Computed values

| Crystal | Space group | Method | Result |
|---|---|---|---|
| BiLa2Sb | R-3m, no. 166 | r²SCAN+rVV10 | conventional cell volume (hexagonal axes, 12 atoms) 427.0 Å³; volume per atom 35.58 Å³ |
| ScCuSeS | P3m1, no. 156 | r²SCAN+rVV10 | cell volume 76.08 Å³; number of formula units Z 1 |